First-principles data

Q: What does r2SCAN+rVV10 give for PbIn2Br4 [C2/m]?
A: The 4p orbital population per Br atom (occupied states) is 5.4 and the centre of gravity of the occupied Br 4p states with respect to the top of the valence band is -2.84 eV.

Q: What does r²SCAN give for Sr2Zn3Ge [Fmmm]?
A: The 3d orbital population per Zn atom (occupied states) is 10, the band center ε_3d − E_F of occupied Zn states is -7.38 eV, the 4s orbital population per Ge atom (occupied states) is 1.8, the band center ε_4s − E_F of occupied Ge states is -8.18 eV, the 4p orbital population per Ge atom (occupied states) is 4.3 and the band center ε_4p − E_F of occupied Ge states is -1.95 eV.

Q: What does r²SCAN give for buetschliite (K2Ca(CO3)2)?
A: The 3p orbital population per K atom (occupied states) is 6.0, the centre of gravity of the occupied K 3p states with respect to the top of the valence band is -12.08 eV, the 2p orbital population per C atom (occupied states) is 1.4, the centre of gravity of the occupied C 2p states with respect to the top of the valence band is -6.02 eV, the 2p orbital population per O atom (occupied states) is 4.9 and the centre of gravity of the occupied O 2p states with respect to the top of the valence band is -3.13 eV.

Task: estimate the r²SCAN result for La3Mg2Zn [Cmmm].
Answer: 5d orbital population per La atom (occupied states) 2.7, band center ε_5d − E_F of occupied La states -1.22 eV, 4f orbital population per La atom (occupied states) 0.1, band center ε_4f − E_F of occupied La states -0.72 eV, 3d orbital population per Zn atom (occupied states) 9.9 and band center ε_3d − E_F of occupied Zn states -7.09 eV

Q: What does r2SCAN+U give for Ca2CoTiO6 [P21/c]?
A: The 3d orbital population per Co atom (occupied states) is 6.9, the centre of gravity of the occupied Co 3d states with respect to the top of the valence band is -3.51 eV, the 3d orbital population per Ti atom (occupied states) is 2.0, the centre of gravity of the occupied Ti 3d states with respect to the top of the valence band is -3.09 eV, the 2p orbital population per O atom (occupied states) is 5.1 and the centre of gravity of the occupied O 2p states with respect to the top of the valence band is -2.12 eV.

Q: What does r2SCAN+rVV10 give for BiSnSe [Cm]?
A: The 5p orbital population per Sn atom (occupied states) is 1.9, the 4p orbital population per Se atom (occupied states) is 4.5 and the band center ε_4p − E_F of occupied Se states is -3.47 eV.

Q: What does r²SCAN give for V2Pd4Au3 [C2/m]?
A: The 3d orbital population per V atom (occupied states) is 3.8, the band center ε_3d − E_F of occupied V states is -1.55 eV, the 4d orbital population per Pd atom (occupied states) is 9.3, the band center ε_4d − E_F of occupied Pd states is -2.83 eV, the 5d orbital population per Au atom (occupied states) is 9.7 and the band center ε_5d − E_F of occupied Au states is -4.65 eV.

Task: estimate the r²SCAN result for ordered Na0.5Li1.5TiO3 [C2/m].
Answer: 3d orbital population per Ti atom (occupied states) 2.0, centre of gravity of the occupied Ti 3d states with respect to the top of the valence band -2.93 eV, 2p orbital population per O atom (occupied states) 5.1 and centre of gravity of the occupied O 2p states with respect to the top of the valence band -1.93 eV

Q: What does r²SCAN give for HfPdGe [P21/m]?
A: The 4p orbital population per Ge atom (occupied states) is 3.1 and the band center ε_4p − E_F of occupied Ge states is -3.79 eV.

Q: What does r²SCAN give for Tm3Co11B4 [P6/mmm]?
A: The 5d orbital population per Tm atom (occupied states) is 2.3, the band center ε_5d − E_F of occupied Tm states is -2.93 eV, the 3d orbital population per Co atom (occupied states) is 7.8, the band center ε_3d − E_F of occupied Co states is -2.51 eV, the 2p orbital population per B atom (occupied states) is 2.7 and the band center ε_2p − E_F of occupied B states is -4.15 eV.

Task: estimate the r2SCAN+U result for Li4Fe3V3W2O16 [P1].
Answer: 3d orbital population per Fe atom (occupied states) 6.0, centre of gravity of the occupied Fe 3d states with respect to the top of the valence band -4.56 eV, 3d orbital population per V atom (occupied states) 3.1, centre of gravity of the occupied V 3d states with respect to the top of the valence band -2.65 eV, 5d orbital population per W atom (occupied states) 3.0 and centre of gravity of the occupied W 5d states with respect to the top of the valence band -6.38 eV

Task: estimate the r²SCAN result for Li2NbO3 [Immm].
Answer: 4d orbital population per Nb atom (occupied states) 2.9, band center ε_4d − E_F of occupied Nb states -5.35 eV, 2p orbital population per O atom (occupied states) 5.1 and band center ε_2p − E_F of occupied O states -5.51 eV

Q: What does r²SCAN give for ordered Ti2Hg0.5Cd0.5N [P-6m2]?
A: The 3d orbital population per Ti atom (occupied states) is 2.8, the band center ε_3d − E_F of occupied Ti states is -2.35 eV, the 5d orbital population per Hg atom (occupied states) is 9.9, the band center ε_5d − E_F of occupied Hg states is -7.65 eV, the 4d orbital population per Cd atom (occupied states) is 9.9 and the band center ε_4d − E_F of occupied Cd states is -8.85 eV.

Q: What does r2SCAN+rVV10 give for BaCdSbF [P4/nmm]?
A: The 5p orbital population per Ba atom (occupied states) is 6.0, the centre of gravity of the occupied Ba 5p states with respect to the top of the valence band is -13.49 eV, the 4d orbital population per Cd atom (occupied states) is 10, the centre of gravity of the occupied Cd 4d states with respect to the top of the valence band is -9.09 eV, the 5s orbital population per Sb atom (occupied states) is 1.8 and the centre of gravity of the occupied Sb 5s states with respect to the top of the valence band is -9.04 eV.

Q: What does r²SCAN give for Ba2SrNb5O15 [P4/mbm]?
A: The 5p orbital population per Ba atom (occupied states) is 5.9, the band center ε_5p − E_F of occupied Ba states is -13.74 eV, the 4d orbital population per Nb atom (occupied states) is 2.6, the band center ε_4d − E_F of occupied Nb states is -6.38 eV, the 2p orbital population per O atom (occupied states) is 4.9 and the band center ε_2p − E_F of occupied O states is -5.12 eV.

Q: What does r2SCAN+rVV10 give for KNaMoS4 [P21/m]?
A: The 3p orbital population per K atom (occupied states) is 6.0, the centre of gravity of the occupied K 3p states with respect to the top of the valence band is -12.78 eV, the 4d orbital population per Mo atom (occupied states) is 4.9, the 3p orbital population per S atom (occupied states) is 4.6 and the centre of gravity of the occupied S 3p states with respect to the top of the valence band is -1.79 eV.

Task: estimate the r2SCAN+rVV10 result for C4H4N4O [P21/c].
Answer: 2p orbital population per N atom (occupied states) 3.1 and centre of gravity of the occupied N 2p states with respect to the top of the valence band -3.96 eV

Task: estimate the r²SCAN result for Ta2InC [P63/mmc].
Answer: 5d orbital population per Ta atom (occupied states) 3.9, band center ε_5d − E_F of occupied Ta states -3.55 eV, 5s orbital population per In atom (occupied states) 1.1, band center ε_5s − E_F of occupied In states -6.47 eV, 5p orbital population per In atom (occupied states) 2.2 and band center ε_5p − E_F of occupied In states -3.86 eV

Q: What does r²SCAN give for BaW2O4(PO4)2 [P21/c]?
A: The 5p orbital population per Ba atom (occupied states) is 5.9, the centre of gravity of the occupied Ba 5p states with respect to the top of the valence band is -9.72 eV, the 5d orbital population per W atom (occupied states) is 3.1, the centre of gravity of the occupied W 5d states with respect to the top of the valence band is -3.67 eV, the 3p orbital population per P atom (occupied states) is 1.0 and the centre of gravity of the occupied P 3p states with respect to the top of the valence band is -5.14 eV.

Q: What does r2SCAN+U+rVV10 give for CdI2-type MnI2?
A: The 3d orbital population per Mn atom (occupied states) is 5.2, the centre of gravity of the occupied Mn 3d states with respect to the top of the valence band is -3.92 eV, the 5p orbital population per I atom (occupied states) is 5.5 and the centre of gravity of the occupied I 5p states with respect to the top of the valence band is -2.02 eV.

Task: estimate the r2SCAN+rVV10 result for C14H14B2N2NiO8S4 [P-1].
Answer: 3p orbital population per S atom (occupied states) 4.2 and centre of gravity of the occupied S 3p states with respect to the top of the valence band -3.52 eV

Q: What does r²SCAN give for La2Pd3Zn2 [Cmcm]?
A: The 5d orbital population per La atom (occupied states) is 2.2, the band center ε_5d − E_F of occupied La states is -2.56 eV, the 4f orbital population per La atom (occupied states) is 0.2, the band center ε_4f − E_F of occupied La states is -2.11 eV, the 4d orbital population per Pd atom (occupied states) is 9.4 and the band center ε_4d − E_F of occupied Pd states is -3.29 eV.

Task: estimate the r2SCAN+U result for UNp2O6 [Immm].
Answer: 6d orbital population per U atom (occupied states) 1.4, centre of gravity of the occupied U 6d states with respect to the top of the valence band -5.11 eV, 5f orbital population per U atom (occupied states) 2.7, centre of gravity of the occupied U 5f states with respect to the top of the valence band -1.19 eV, 6d orbital population per Np atom (occupied states) 1.3 and centre of gravity of the occupied Np 6d states with respect to the top of the valence band -5.07 eV

Task: estimate the r2SCAN+rVV10 result for C2H10Cl2N2Pt [P4/mnc].
Answer: 2p orbital population per C atom (occupied states) 3.1, centre of gravity of the occupied C 2p states with respect to the top of the valence band -7.16 eV, 3p orbital population per Cl atom (occupied states) 5.5 and centre of gravity of the occupied Cl 3p states with respect to the top of the valence band -4.31 eV

Task: estimate the r²SCAN result for Y6Pd5Au [Immm].
Answer: 4d orbital population per Y atom (occupied states) 2.0, band center ε_4d − E_F of occupied Y states -2.43 eV, 4d orbital population per Pd atom (occupied states) 9.3, band center ε_4d − E_F of occupied Pd states -3.39 eV, 5d orbital population per Au atom (occupied states) 9.5 and band center ε_5d − E_F of occupied Au states -5.33 eV

Q: What does r2SCAN+rVV10 give for Li2Ge3I8 [C2/m]?
A: The 4s orbital population per Ge atom (occupied states) is 2.0, the centre of gravity of the occupied Ge 4s states with respect to the top of the valence band is -6.57 eV, the 4p orbital population per Ge atom (occupied states) is 1.9, the 5p orbital population per I atom (occupied states) is 5.3 and the centre of gravity of the occupied I 5p states with respect to the top of the valence band is -2.07 eV.

Task: estimate the r²SCAN result for Pr2Ti2O5S2 [I4/mmm].
Answer: 5d orbital population per Pr atom (occupied states) 1.6, centre of gravity of the occupied Pr 5d states with respect to the top of the valence band -3.29 eV, 3d orbital population per Ti atom (occupied states) 2.0, centre of gravity of the occupied Ti 3d states with respect to the top of the valence band -4.51 eV, 2p orbital population per O atom (occupied states) 4.9 and centre of gravity of the occupied O 2p states with respect to the top of the valence band -3.68 eV

Task: estimate the r²SCAN result for Pd2Si [R-3m].
Answer: 4d orbital population per Pd atom (occupied states) 9.3, band center ε_4d − E_F of occupied Pd states -3.87 eV, 3p orbital population per Si atom (occupied states) 2.7 and band center ε_3p − E_F of occupied Si states -4.60 eV

Task: estimate the r²SCAN result for LaYPd5Ge2 [P4/mmm].
Answer: 5d orbital population per La atom (occupied states) 2.1, band center ε_5d − E_F of occupied La states -3.09 eV, 4f orbital population per La atom (occupied states) 0.2, band center ε_4f − E_F of occupied La states -2.81 eV, 4d orbital population per Y atom (occupied states) 1.8 and band center ε_4d − E_F of occupied Y states -2.67 eV

Task: estimate the r²SCAN result for Ag2Nb2(P2O7)3 [P63/m].
Answer: 2p orbital population per O atom (occupied states) 4.8 and centre of gravity of the occupied O 2p states with respect to the top of the valence band -4.76 eV

Task: estimate the r2SCAN+rVV10 result for C5H4BaN2O5 [P-1].
Answer: 5p orbital population per Ba atom (occupied states) 6.0, centre of gravity of the occupied Ba 5p states with respect to the top of the valence band -10.09 eV, 2p orbital population per C atom (occupied states) 2.4, centre of gravity of the occupied C 2p states with respect to the top of the valence band -4.92 eV, 2p orbital population per O atom (occupied states) 4.8 and centre of gravity of the occupied O 2p states with respect to the top of the valence band -2.79 eV

Task: estimate the r²SCAN result for RbOCN [Ima2].
Answer: 2p orbital population per N atom (occupied states) 3.9 and centre of gravity of the occupied N 2p states with respect to the top of the valence band -1.50 eV